We ran r2SCAN on Cu<sub>2</sub>ZnGeTeS<sub>3</sub> (space group #8) and found that its ε(0) is 12.2.